{"formula": "Cs2Rb3CuSb2", "sg": "No. 166", "xc": "r²SCAN+rVV10", "volume [Å^3/atom]": 40.2}
{"formula": "Cu2Cd0.5Mn0.5GeS4", "sg": "No. 31", "case": "random mixed crystal", "xc": "r2SCAN", "volume [Å^3/atom]": 19.4}
{"formula": "ScAl3N4", "sg": "Cm", "case": "Sc on Al's site, site 2a at 0.75 0 0.42", "xc": "r²SCAN with HSE06 band edges", "number of singly occupied orbitals in the 0 charge state": 0.00, "number of singly occupied orbitals in the -1 charge state": 1}
{"formula": "MoCrRh4", "sg": "Amm2", "xc": "r2SCAN", "remark": "metallic, and in good metals electrons carry most of the heat", "B/G": 2.05, "P-wave velocity V_P [km s⁻¹]": 6.06, "transverse elastic wave velocity v_t [km s⁻¹]": 3.29, "average sound velocity [km s⁻¹]": 3.67, "Debye temperature θ_D [K]": 455, "minimum lattice thermal conductivity [W/m·K]": 1.2}
{"formula": "hilgardite (Ca2B5O9Cl·H2O)", "sg": "No. 9", "xc": "r2SCAN", "calculated direct band gap [eV]": 6.19}
{"formula": "Ac2CoPuO8", "sg": "No. 2", "xc": "r²SCAN+U", "m(Co) [μ_B]": 1.73, "m(Pu) [μ_B]": 1.02}
{"formula": "Cu5Au2", "sg": "C2/m", "xc": "r2SCAN", "Fermi-level density of states [per eV per atom]": 0.28}
{"formula": "Sc2CuGa3", "sg": "No. 69", "xc": "r2SCAN", "ε_2^inter(3 eV)": 15, "ε_2^inter(5 eV)": 12}
{"formula": "Rb2Te(110) (Fm-3m) on top of BAs(110) (F-43m)", "xc": "r²SCAN+rVV10 with HSE06 band edges", "valence band step from the substrate to the film [eV]": -1.06, "conduction band step from the substrate to the film [eV]": -0.296}
{"formula": "Ba2SrRhO6", "sg": "No. 225", "xc": "r2SCAN", "paramagnetic Curie–Weiss temperature [K]": -197}
{"formula": "CsMgH3", "sg": "No. 166", "case": "(10-11)-oriented surface, terminated by a half layer of CsH over Cs, from the bulk band edges", "xc": "HSE06", "surface electron affinity [eV]": 0.51}
{"formula": "MgMoN2", "sg": "No. 194", "case": "+0.5% uniaxial strain along [11-20]", "xc": "PBEsol", "effective mass of electrons [m0]": 0.60}
{"formula": "Ti3Cu2O", "sg": "No. 213", "case": "Mn-on-Cu substitution, 1 in 8", "xc": "r2SCAN", "a [angstrom]": 6.723, "mean dopant–neighbour distance over the 12 closest atoms [angstrom]": 2.730, "volumetric strain based on volume per atom [%]": 1.499}
{"formula": "MgBi4O8", "sg": "No. 2", "case": "+1% biaxial strain in the (001) plane", "xc": "PET-OMAD-S+D3(BJ) (machine-learned potential)", "volume [Å^3/atom]": 14.9}
{"formula": "Ga2SnTe", "sg": "No. 122", "xc": "HSE06+SOC", "relaxation-time-normalized electrical conductivity of the undoped crystal at 300 K [×10¹⁸ per Ω m s]": 1.8e-05, "relaxation-time-normalized electrical conductivity of the undoped crystal at 600 K [×10¹⁸ per Ω m s]": 0.011, "relaxation-time-normalized electrical conductivity of the undoped crystal at 900 K [×10¹⁸ per Ω m s]": 0.13}
{"formula": "La6In2CN", "sg": "No. 225", "xc": "r2SCAN", "remark": "metallic, and in good metals electrons carry most of the heat", "B/G": 1.47, "P-wave velocity V_P [km s⁻¹]": 4.37, "transverse elastic wave velocity v_t [km s⁻¹]": 2.61, "average sound velocity [km s⁻¹]": 2.89, "Debye temperature θ_D [K]": 282, "minimum lattice thermal conductivity [W/m·K]": 0.58}
{"formula": "Sc2TiN3", "sg": "Immm", "xc": "r²SCAN+SOC", "volume [Å^3/atom]": 10.6}
{"formula": "2H-MoS2", "case": "sulfur divacancy (V_S–V_S)", "xc": "HSE06", "E_bind for E_F at the VBM (positive if bound) [eV]": 0.01, "E_bind for E_F at midgap (positive if bound) [eV]": 0.03, "E_bind for neutral pair from neutral constituents (positive if bound) [eV]": 0.01}
{"formula": "La3CuN3", "sg": "No. 123", "case": "(100)-oriented surface, terminated by a half layer of La2N over LaCuN2", "xc": "r2SCAN", "direction-averaged surface stress (tensile positive) [N/m]": 0.7}
{"formula": "I-42m Cu2CdGeTe4(103) on P63/mmc MoS2(0001)", "xc": "r²SCAN+rVV10 with HSE06 band edges", "valence band step from the substrate to the film [eV]": 0.894, "conduction band step from the substrate to the film [eV]": -0.0272}
{"formula": "Mo2S3", "sg": "P21/m", "case": "+1% uniaxial strain along [010]", "xc": "r2SCAN", "calculated electronic band gap [eV]": 0.00}
{"formula": "Y2PtIn8", "sg": "P4/mmm", "xc": "r2SCAN", "⟨V_Bader⟩(Y) [Å³]": 17.2, "⟨V_Bader⟩(Pt) [Å³]": 24.9, "⟨V_Bader⟩(In) [Å³]": 25.3}
{"formula": "Y3In4Ge", "sg": "I4/mcm", "xc": "r2SCAN", "⟨V_Bader⟩(Y) [Å³]": 17.4, "⟨V_Bader⟩(In) [Å³]": 28.9, "⟨V_Bader⟩(Ge) [Å³]": 31.4}
{"formula": "alpha-ZnP2O6", "sg": "C2/c", "case": "F on O's site, site 8f at 0.15 0.26 0.19, in the growth that favours it most", "xc": "r²SCAN with HSE06 band edges", "formation energy with the Fermi level at midgap [eV]": 0.60}